crystal, symmetry, method, result
PtAg3Ta, Cm, r2SCAN, cell volume V (Z = 2) 167.2 Å³
Al3Ru4Nb, P4/mmm, HSE06, cell volume V 109.9 Å³; number of formula units Z 1
Nb2BiKO6, I-42m, SevenNet-0 (machine-learned potential), cell volume V 268.2 Å³; number of atoms in the cell 20; volume per atom 13.41 Å³
V2NbS5Se, P3m1, r²SCAN+rVV10, cell volume V 167.7 Å³; number of formula units Z 1